Calculated properties

orthorhombic cobalt diselenide, (010)-oriented surface, 17.2 Å thick
functional: DFT-LDA
remark: doubtful: it includes the strain energy of another functional's geometry
γ_surf: 0.69 J/m2

MgSiAs₂ (001) (I4̄2d)/ZnSnP₂ (100) (I4̄2d), lattice match 3
functional: r2SCAN+rVV10
shortest interfacial contact distance: 2.25 Å

TiCoPtAl (P4222)
functional: DFT-LDA
calculated E_gap: 0.00 eV

CeScS₃ (No. 62), at a temperature of 300 K
functional: r2SCAN meta-GGA
50% quantile of the κ_L-weighted phonon frequency distribution for a 100 nm grain size: 59 cm^-1
90% quantile of the κ_L-weighted phonon frequency distribution for a 100 nm grain size: 239 cm^-1

Ra2InTaO6 (Fm-3m)
functional: r2SCAN meta-GGA
energy above the convex hull: 0.0 meV per atom
cohesive energy E_c: 5.93 eV/atom
ρ: 9.47 g/cm³
formation enthalpy with spin-orbit coupling: -2.893 eV/atom

FrCsPb₂F₆ (No. 225), -2.4% biaxial (111) strain at constant perpendicular cell length
functional: PET-MAD-S 1.6 (machine-learned potential)
frequency of the lowest Γ-point optical mode (negative values denote imaginary frequencies): -67.93 cm^-1

YCrO4 (I41/amd)
functional: r2SCAN+U
ΔH_f: -2.79 eV/atom

Cr₄AlInB₄ (No. 12)
functional: SevenNet-l3i5 (machine-learned potential)
K_0: 190 GPa

Cu₃InTiS₄ (No. 11)
functional: r2SCAN shifted to the HSE06 gap
calculated onset–gap separation (E_onset − E_gap): 0.40 eV
absorption threshold for vertical transitions at α = 10 μm⁻¹: 2.81 eV
absorption coefficient at 589 nm from direct transitions: 0.00 per μm
photovoltaic efficiency limit of a 0.5 μm film from direct optical transitions: 8.7 %

C24H12B2N4S4 (P-1)
functional: r2SCAN+rVV10
boron electric field gradient (V_zz): 2.70 ×10²¹ V/m²
electric field gradient asymmetry η at the boron nucleus: 0.83
magnitude of the B quadrupole coupling constant: 2.65 MHz
maximum boron nuclear quadrupole resonance (NQR) frequency: 1.47 MHz

CaMg₂Zn₆ (No. 71)
functional: r2SCAN meta-GGA
magnitude of the Mg quadrupole coupling constant: 2.91 MHz
maximum magnesium nuclear quadrupole resonance (NQR) frequency: 0.801 MHz

In2GeTe (I-42d), electrons
functional: r2SCAN + SOC
remark: The undoped crystal's own electrons and holes change the coefficient by 10 μV/K or more up to 10¹⁸ per cm³ at 600 K and up to 10¹⁸ at 900 K, and the second set's often at heavier doping and lower temperature too. Those values hang on the gap, and on giving electrons and holes the same relaxation time. r2SCAN usually makes a gap too narrow. HSE06 gives these bands a gap of 0.36 eV
Seebeck coefficient (1e+18 cm⁻³ doping, 900 K): -98 μV K⁻¹
Seebeck coefficient (1e+19 cm⁻³ doping, 900 K): -100 μV K⁻¹

KNiAsO₄ (No. 148), at a temperature of 300 K
functional: r2SCAN+U
median phonon group velocity (heat-carrying modes, minimum-κ direction): 2.0 km s⁻¹
median lifetime of heat-carrying phonons along the direction of lowest thermal conductivity: 23 ps

Hf4VFe5 (P4/mmm)
functional: r2SCAN meta-GGA
local magnetic moment on V: -1.73 Bohr magnetons

SrPd₂In (No. 194), uniaxial [112̄0] strain of +1%, laterally clamped
functional: HSEsol
average DOS within approximately ±0.2 eV of the Fermi level: 0.370 states/eV per atom
strain energy E_s: 1.085 meV per atom
σ (uniaxial, tension positive): 1.500 GPa

BaSr₂Sb₂ (No. 164)
functional: r2SCAN + SOC
r²SCAN bandgap including SOC: 1.38 eV

MnTi₄N₅ (No. 87)
functional: r2SCAN meta-GGA
normalized volume derivative of the magnetic moment, (V/M)(dM/dV): 0.64
modulus of hydrostatic compression: 264 GPa

In₃SbSeS (No. 63)
functional: revTPSS
remark: doubtful: it includes the strain energy of another functional's geometry
enthalpy of mixing ΔH_mix from the I4/mmm end members In₃SbSe₂ and In₃SbS₂: 0.153 meV per atom

OsS₂Br₁₂ (No. 12)
functional: r2SCAN+rVV10
cell parameter a: 13.92 Å
length of lattice vector b: 11.19 Å
cell length c: 6.263 Å
ρ: 4.327 g/cm³
mean nearest-neighbour (NN) spacing: 2.349 Å
β (conventional cell): 107.4 deg

HfTiC₂ (No. 59)
functional: AM05
average volume per atom: 11.1 Å3/atom

YZnGe (No. 194), (0001)-oriented surface, top layer a half-occupied layer of Y, then Ge
functional: r2SCAN meta-GGA
γ_surf: 1.63 J/m2

Sr₄MoO₆ (No. 15)
functional: r2SCAN+U
elastic constant C44: 36.2 GPa
elastic constant C55: 59.4 GPa
elastic constant C66: 53.7 GPa
elastic constant C15: 25.4 GPa
elastic constant C25: -11.2 GPa
elastic constant C35: 11.5 GPa

Cu₃Ag (No. 47)
functional: r2SCAN meta-GGA
average interband contribution to Im(ε) in the 800–2500 nm range: 6.6

Y₃RhPd₂In₂Sn (No. 38)
functional: r2SCAN meta-GGA
maximum ρλ over the transport axes: 28.1 ×10⁻¹⁶ Ω m²